Simulation summary

rhombohedral CsPd3HgS2 (space group #166) by PBEsol => room-temperature resistivity 9.3 μΩ cm
tetragonal Sc3Ti2N5 (space group #139) by r²SCAN => room-temperature resistivity 52.5 μΩ cm
211 MAX phase Nb2AlC by r²SCAN => room-temperature resistivity 16.1 μΩ cm [measured: resistivity 29 μΩ cm (300 K)]
hcp Cd by PBEsol (remark: doubtful: the k-mesh, or the interpolation on it, may be too coarse) => room-temperature resistivity 8.2 μΩ cm [measured: resistivity 6.83 μΩ cm (273 K, electrodeposit)]
hexagonal BaAu5 (space group #191) by r²SCAN => room-temperature resistivity 28.8 μΩ cm
Cu3TiTe2S2 (space group Cmm2) by PBEsol => room-temperature resistivity 97.5 μΩ cm
tetragonal SrSnP (space group #129) by PBEsol => room-temperature resistivity 35.3 μΩ cm
silver subfluoride (Ag2F) by r²SCAN => room-temperature resistivity 15.2 μΩ cm [measured: resistivity 90.9 μΩ cm (in the basal plane, 295 K, conductivity, along metallic layers)]
C15 CaPt2 (space group #227) by r²SCAN => room-temperature resistivity 26.2 μΩ cm
body-centered cubic Mo by PBEsol (remark: doubtful) => room-temperature resistivity 5.3 μΩ cm [measured: resistivity 5 μΩ cm (bulk)]
trigonal WMoC (space group #156), cell parameters taken from HfMoC by r²SCAN => room-temperature resistivity 29.2 μΩ cm
rock-salt TaC (space group #225) by PBEsol => room-temperature resistivity 15.0 μΩ cm [measured: resistivity 30 μΩ cm (fcc, pyrolytic deposit)]